DFT (r2SCAN) predicts that tetragonal Zn<sub>4</sub>RhNi<sub>2</sub> (#139) has an E<sub>form</sub> of -0.27 eV per atom.

DFT (r2SCAN) gives rhombohedral ZnCu<sub>3</sub>Rb<sub>2</sub>F<sub>12</sub> (#166) an E<sub>form</sub> of -2.23 eV per atom.

DFT (r2SCAN) gives tetragonal TcReW<sub>2</sub> (#131) an E<sub>form</sub> of 0.08 eV per atom.

r2SCAN+D4 gives monoclinic V<sub>2</sub>(OH)<sub>2</sub>C (#12) an E<sub>form</sub> of -1.23 eV per atom.

MS2 gives cubic AlLiGe (#216) an E<sub>form</sub> of -0.32 eV per atom.

r2SCAN+rVV10 predicts that Cs2Pt3US6 (Fmmm) has an E<sub>form</sub> of -1.17 eV per atom.

DFT (PBEsol) predicts that orthorhombic NiYC<sub>2</sub> (#38) has an E<sub>form</sub> of -0.41 eV per atom.

DFT (r2SCAN) predicts that tetragonal WNb<sub>2</sub>Ta (#123) has an E<sub>form</sub> of -0.01 eV per atom.